crystal, symmetry, method, remark, result
Hf2Co6B, "Fm-3m, #225", PET-OMat-S (machine-learned potential), -, cell volume (Z = 4) 424.7 Å³
Ta6Pt7, "R-3m, #166", PET-OMat-S (machine-learned potential), -, "cell volume (hexagonal axes, 39 atoms) 659.0 Å³; volume per atom 16.90 Å³"
Co7Cu, "Fm-3m, #225", r²SCAN+rVV10, -, cell volume 344.8 Å³; number of formula units Z 4; volume per atom 10.78 Å³
Mn8CN, "Fm-3m, #225", GGA-PBEsol, doubtful, cell volume 407.1 Å³; number of atoms in the cell 40
MnFe2Al3, "P4/mmm, #123", GGA-PBEsol, -, cell volume (6 atoms) 71.07 Å³; volume per atom 11.85 Å³
wurtzite SiGe, "P6_3mc, #186", GGA-PBE, -, cell volume 87.55 Å³; number of formula units Z 2
hexagonal close-packed yttrium, -, GGA-PBE, -, cell volume 65.64 Å³; number of atoms in the cell 2
NaAgRuCl6, "P-31c, #163", r²SCAN, -, cell volume (Z = 2) 421.2 Å³
SnGeTe2, "Pmn2_1, #31", LDA, -, cell volume 220.7 Å³; number of formula units Z 2
Zn4Sn3MoP16O48, P1, PBE0, -, cell volume (72 atoms) 1077 Å³; volume per atom 14.96 Å³
Tm3O3ICl2, "C2/m, #12", GGA-PBE, -, cell volume 842.4 Å³; number of atoms in the cell 36; volume per atom 23.40 Å³
Zr4SnC2Se, "P-6m2, #187", TPSS, -, cell volume (8 atoms) 138.2 Å³
Ca2FeMo3O12, C2/c, r²SCAN+U, -, cell volume 885.6 Å³; number of formula units Z 4
β-trigermanium tetranitride, -, SevenNet-l3i5 (machine-learned potential), -, cell volume (Z = 2) 177.7 Å³
MnFe3, "Pmm2, #25", PET-OMat-S (machine-learned potential), -, cell volume 40.80 Å³; number of formula units Z 1
RuFeBr6, R3, rev-vdW-DF2, doubtful, "cell volume (hexagonal axes, Z = 3) 620.4 Å³"
orthorhombic palladium disulfide, -, r²SCAN+rVV10, -, cell volume (12 atoms) 229.0 Å³; volume per atom 19.08 Å³
GeSb2Te5, C2/m, r²SCAN+rVV10, -, cell volume 1188 Å³; number of atoms in the cell 32; volume per atom 37.11 Å³
LiSr3AlSb2Se2, "P2/m, #10", r²SCAN, -, cell volume (Z = 2) 526.7 Å³
CaAl2C2, "P-3m1, #164", HSE, -, cell volume (5 atoms) 64.55 Å³
B2 cobalt monoaluminide, "Pm-3m, #221", BLYP, -, cell volume (Z = 1) 24.24 Å³
face-centered cubic metallic silver, -, r²SCAN, -, cell volume (4 atoms) 69.20 Å³
FeOCl·H2O, "Aem2, #39", r²SCAN+rVV10, -, cell volume 353.8 Å³; number of formula units Z 4; volume per atom 14.74 Å³
Hg2Zn3S2Se3, "R3m, #160", r²SCAN+rVV10, -, cell volume (hexagonal axes) 707.5 Å³; number of formula units Z 3